Simulation summary

CaH2 (P42/mnm, no. 136) | GGA-PBEsol | unit cell volume: 91.13 Å³ | number of atoms in the cell: 6
SnPbSTe (R3m, no. 160) | GGA-PBE | conventional cell volume (hexagonal axes): 360.1 Å³ | number of formula units Z: 3 | volume per atom: 30.01 Å³
ordered InP0.875As0.125 (Fmm2, no. 42) | MACE-MPA-0+D3(BJ) (machine-learned potential) | conventional cell volume: 1680 Å³ | number of atoms in the cell: 64
Y4ZrScZn6 (C2/m) | HSE | volume of the conventional unit cell (Z = 2): 517.3 Å³
TiWS2Se2 (P3m1, no. 156) | rVV10 | unit cell volume (6 atoms): 123.2 Å³
Zn2ZrY (P4/mmm, no. 123) | r²SCAN | volume of the unit cell: 81.19 Å³ | number of formula units Z: 1 | volume per atom: 20.30 Å³
ordered Ge0.25Si0.75 (P2/m, no. 10) | GGA-PBE | unit cell volume: 169.8 Å³ | number of atoms in the cell: 8
YbI2 (Pnnm) | MS2 | unit cell volume: 240.5 Å³ | number of formula units Z: 2
NaCl-type BiY | DFT-LDA | conventional cell volume: 235.1 Å³ | number of formula units Z: 4
Sn2TiWTe8 (C2/m, no. 12) | PET-OMAD-S (machine-learned potential) | unit-cell volume (24 atoms): 728.6 Å³ | volume per atom: 30.36 Å³
AlAgTa (I4mm, no. 107) | PET-OMat-S (machine-learned potential) | volume of the conventional unit cell (Z = 2): 101.8 Å³
Al2Cu2PtCoZr2 (P-4m2, no. 115) | SevenNet-0 (machine-learned potential) | volume of the conventional unit cell (Z = 1): 122.6 Å³
RuWO5 (Pm) | GGA-PBE | unit cell volume (Z = 1): 92.31 Å³
In5P3As2 (C2, no. 5) | GGA-PBEsol | unit cell volume: 529.0 Å³ | number of formula units Z: 2
ordered Sn0.5Si0.5O2 (P21/c, no. 14) | GGA-PBEsol | cell volume: 109.5 Å³ | number of atoms in the cell: 12 | volume per atom: 9.128 Å³
LaIrSn3 (I4mm) | GGA-PBEsol | unit cell volume: 246.7 Å³ | number of formula units Z: 2
MgCaF4 (Cmcm, no. 63) | PET-MAD-S 1.6+D3(BJ) (machine-learned potential) | volume of the unit cell: 305.3 Å³ | number of formula units Z: 4 | volume per atom: 12.72 Å³
In4Pd2Y3 (P-6, no. 174) | r²SCAN | unit cell volume (Z = 1): 205.7 Å³
AuLuGe (P63mc, no. 186) | PBEsol+D3(BJ) | volume of the conventional unit cell (6 atoms): 112.5 Å³
CoRuZrHf (F-43m, no. 216) | r²SCAN | unit cell volume (16 atoms): 268.1 Å³ | volume per atom: 16.75 Å³
TiS2 (Pa-3) | GGA-PBEsol | unit-cell volume (Z = 4): 208.4 Å³
Pt4SrSb4P2 (Cc, no. 9) | GGA-PBEsol | unit cell volume (44 atoms): 950.2 Å³
ordered Cd0.5Zn0.5In2SnAs4 (P-4, no. 81) | rev-vdW-DF2 | cell volume: 449.6 Å³ | number of atoms in the cell: 16 | volume per atom: 28.10 Å³
Sr3Te2Br2 (R-3m, no. 166) | r²SCAN+rVV10 | volume of the unit cell (hexagonal axes, Z = 3): 752.6 Å³
SnAl2GaRhSc3Ge (Ima2, no. 46) | HSE | cell volume V (36 atoms): 657.7 Å³
CaSrSeS3 (Aem2, no. 39) | GGA-PBEsol | unit cell volume: 540.4 Å³ | number of formula units Z: 4
Ti4CN3 (Pmmm, no. 47) | HISS | unit-cell volume: 74.94 Å³ | number of atoms in the cell: 8
α-quartz SiO2 (P3221) | non-SCC DFTB (tight binding) | unit cell volume: 110.7 Å³ | number of formula units Z: 3
Cs2GeBr6 (Fm-3m) | r²SCAN+rVV10 | unit cell volume (Z = 4): 1200 Å³
ZnY2Sb4 (P-4m2, no. 115) | WC | cell volume V: 176.7 Å³ | number of formula units Z: 1 | volume per atom: 25.25 Å³
SrBa3 (Fm-3m, no. 225) | GGA-PBEsol | unit cell volume: 900.5 Å³ | number of formula units Z: 4
NbGe2 (Fddd, no. 70) | r²SCAN | unit-cell volume (Z = 8): 391.7 Å³